Simulation summary

formula; symmetry; theory; result
HgZn3O4; P21; r²SCAN+rVV10; conventional cell volume (16 atoms) 206.7 Å³
Rh2Ni3; I4/mmm; r²SCAN; "conventional cell volume (10 atoms) 120.9 Å³; volume per atom 12.09 Å³"
2H-GaP; -; HSE06; "conventional cell volume 81.68 Å³; number of formula units Z 2; volume per atom 20.42 Å³"
AlNb₄SiC₂; P6̄m2; rSCAN; conventional cell volume (Z = 1) 113.4 Å³
Li₂TeCl₆; P3̄1m; SevenNet-0+D3(BJ) (machine-learned potential); "conventional cell volume 206.8 Å³; number of formula units Z 1"
Cs₄PCl; P6̄m2; PET-MAD-S 1.6 (machine-learned potential); conventional cell volume (6 atoms) 241.7 Å³
HfCu₄GeO₈; C2/m; r²SCAN; conventional cell volume (28 atoms) 303.3 Å³
Na₂SiTe₄; P1̄; r²SCAN+rVV10; "conventional cell volume 479.8 Å³; number of atoms in the cell 14"
PtCuAg4; C2/m; EAM (force field); "conventional cell volume 187.1 Å³; number of atoms in the cell 12"
As4Se3; R-3m; r²SCAN+D4; conventional cell volume (hexagonal axes, Z = 3) 485.8 Å³
NbMo₃; Cmcm; r²SCAN; "conventional cell volume 258.8 Å³; number of formula units Z 4"
A15 Mo₃Ge; Pm3̄n; PBE; "conventional cell volume (8 atoms) 121.9 Å³; volume per atom 15.24 Å³"
Ge₂Si₃C₃; P3m1; PET-OMAD-S (machine-learned potential); conventional cell volume (8 atoms) 102.5 Å³
Zn₃CaGe; P4mm; r²SCAN; "conventional cell volume 92.71 Å³; number of atoms in the cell 5"
ScB; R-3m; r²SCAN; "conventional cell volume (hexagonal axes) 165.5 Å³; number of atoms in the cell 12; volume per atom 13.79 Å³"
Cs3SnTe3; C2/c; r²SCAN+rVV10; "conventional cell volume 2559 Å³; number of atoms in the cell 56"
A15 PtMo₃; -; HSE06; "conventional cell volume (Z = 2) 121.8 Å³; volume per atom 15.22 Å³"
Ga₃Zr₂Sb; Pmma; r²SCAN; conventional cell volume (12 atoms) 238.9 Å³
Al₆CuFe₃; P4/mmm; r²SCAN; conventional cell volume (Z = 1) 125.1 Å³
Sc2CoSiGe; C2/m; PBEsol; conventional cell volume (20 atoms) 320.0 Å³
ordered Sc₀.₇₅In₀.₂₅N; P4̄3m; PBE; conventional cell volume (8 atoms) 119.2 Å³
Si3C; P-4m2; GFN1-xTB (tight binding); conventional cell volume (Z = 1) 64.15 Å³
Rh₂SrGe₂; P4/nmm; r²SCAN; "conventional cell volume 187.3 Å³; number of atoms in the cell 10"
NaSbO2; P21/c; PBE; conventional cell volume (Z = 4) 333.4 Å³
Al₅PdCo₄; P4/mmm; MACE-MPA-0 (machine-learned potential); "conventional cell volume 121.3 Å³; number of atoms in the cell 10"
Pd₂Ta; C2/m; HSE06; conventional cell volume (6 atoms) 93.21 Å³
Ge₂GaSbSe₅; R3m; rVV10; "conventional cell volume (hexagonal axes) 686.6 Å³; number of formula units Z 3"
RuTiGe; P6̄m2; SevenNet-l3i5 (machine-learned potential); conventional cell volume (Z = 1) 45.35 Å³
CuIr₂Hf₃; P4/mmm; r²SCAN; conventional cell volume (6 atoms) 103.0 Å³
Mn₈CrVTi₆; I4/mmm; vdW-DF3-opt2; "conventional cell volume 397.4 Å³; number of formula units Z 2; volume per atom 12.42 Å³"
TiAl3-type Ga₃Nb; -; vdW-DF-cx; "conventional cell volume 124.8 Å³; number of atoms in the cell 8"
SnCdAsSb; R3m; optB88-vdW; "conventional cell volume (hexagonal axes) 390.1 Å³; number of formula units Z 3"